DFT results

At the MACE-MPA-0 (machine-learned potential) level, Na2Mg2SbP (Cm) shows a unit cell volume of 701.6 Å³, a number of atoms in the cell of 24 and a volume per atom of 29.23 Å³. According to GGA-PBE, As2 Ga1 In2 Sb1 (P3m1, no. 156) has a volume of the unit cell of 179.4 Å³ and a number of atoms in the cell of 6. At the r2SCAN meta-GGA level, C2 Hf1 Sc2 (Immm, no. 71) shows a unit cell volume of 153.3 Å³ and a number of formula units Z of 2. At the MACE-MPA-0 (machine-learned potential) level, Au2 Na2 Se1 Te1 (Amm2, no. 38) (remark: doubtful) shows a volume of the conventional unit cell of 315.7 Å³ and a number of formula units Z of 2. At the PBE+D3(BJ) level, WNbS2Te2 (P-6m2) shows a unit cell volume of 124.1 Å³, a number of formula units Z of 1 and a volume per atom of 20.68 Å³. At the PET-OMat-S (machine-learned potential) level, Ba1 Fe4 P4 Zr1 (C2/m, no. 12) shows a volume of the conventional unit cell (Z = 2) of 303.1 Å³. At the r2SCAN+U level, Cr3 O5 (P-1, no. 2) shows a cell volume of 159.4 Å³, a number of atoms in the cell of 16 and a volume per atom of 9.960 Å³. At the r2SCAN meta-GGA level, Sr10Al4Si6O (Immm) shows a cell volume V of 1189 Å³ and a number of formula units Z of 2. According to GGA-PBEsol, Au1 In1 Ni1 (F-43m, no. 216) has a volume of the unit cell (12 atoms) of 212.8 Å³ and a volume per atom of 17.73 Å³. According to revTPSS, TiSnGe4O12 (C2) has a unit cell volume (36 atoms) of 478.3 Å³ and a volume per atom of 13.29 Å³. At the r2SCAN meta-GGA level, Sr4Ag3Au (Pmm2) shows a unit cell volume (8 atoms) of 248.2 Å³. According to r2SCAN meta-GGA, As2 Ni1 Sr1 V1 (I-4m2, no. 119) has a unit cell volume of 197.6 Å³ and a number of atoms in the cell of 10. At the r2SCAN meta-GGA level, Al4 Be1 Mn3 Ni8 (P4/mmm, no. 123) shows a volume of the conventional unit cell of 185.4 Å³ and a number of formula units Z of 1. At the r2SCAN+rVV10 level, Mg1 Ni1 Sc1 (P-62m, no. 189) shows a volume of the conventional unit cell of 156.2 Å³ and a number of atoms in the cell of 9. According to BLYP, Ag1 Au1 Ca1 Ge2 (I-4m2, no. 119) has a cell volume of 227.1 Å³ and a number of formula units Z of 2. At the r2SCAN+rVV10 level, Au2 Bi1 Rb4 Sb1 (Amm2, no. 38) shows a volume of the conventional unit cell (16 atoms) of 597.6 Å³. At the PET-MAD-S 1.6 (machine-learned potential) level, Ag2 Cd1 Li1 (Fm-3m, no. 225) shows a unit cell volume of 279.6 Å³ and a number of formula units Z of 4. At the r2SCAN meta-GGA level, Ba1 Pb3 Pd1 (Fmm2, no. 42) shows a volume of the conventional unit cell of 601.3 Å³, a number of formula units Z of 4 and a volume per atom of 30.07 Å³. According to GGA-PBEsol, La1 Ni2 Si1 (R-3m, no. 166) has a unit cell volume (hexagonal axes, Z = 3) of 203.4 Å³. According to DFT-LDA, Br1 Cl3 Sb4 Sn8 (R-3m, no. 166) has a cell volume (hexagonal axes) of 1367 Å³, a number of formula units Z of 3 and a volume per atom of 28.48 Å³. At the GGA-PBEsol level, cubic iron germanide shows a unit-cell volume (Z = 4) of 97.12 Å³. According to r2SCAN+SOC, wurtzite CdSe (P63mc) has a volume of the unit cell of 115.4 Å³ and a number of formula units Z of 2. According to GGA-PBEsol, Ag2 Cu3 Zn1 (P4/mmm, no. 123) has a unit cell volume (Z = 1) of 80.85 Å³. At the GGA-PBEsol level, fluorite-type CoSi2 (Fm-3m) shows a volume of the unit cell of 149.9 Å³ and a number of atoms in the cell of 12.